- Mg₄PtPd₂Ag intermetallic in R-3m: vdW-DF3-opt2 cell volume V (hexagonal axes) 389.1 Å³, number of formula units Z 3, volume per atom 16.21 Å³
- ZrV₃Si₄ (zirconium vanadium silicide) in Pm: PET-OMat-S (machine-learned potential) cell volume V 115.1 Å³, number of atoms in the cell 8
- TiS₂ (titanium sulfide) in P4₂/nmc: GFN1-xTB (tight binding) (remark: doubtful) cell volume V 102.3 Å³, number of atoms in the cell 6, volume per atom 17.06 Å³
- ThPuBr₅ (thorium plutonium bromide) in P2₁/m: r2SCAN+rVV10 cell volume V (14 atoms) 419.7 Å³
- Sb₂Ti₂O₇ in Fd-3m: DFT-r2SCAN cell volume V (88 atoms) 1056 Å³, volume per atom 12.00 Å³
- NiSbTe in P2₁3: DFT-PBEsol cell volume V 245.9 Å³, number of atoms in the cell 12
- ZrAgAl intermetallic in P-6m2: SevenNet-0 (machine-learned potential) (remark: doubtful: it relaxed to a cell whose proportions differ from the given one's by over 8%) cell volume V 57.09 Å³, number of formula units Z 1, volume per atom 19.03 Å³
- TlCdI3 in Pnma: DFT-PBE cell volume V 793.6 Å³, number of formula units Z 4, volume per atom 39.68 Å³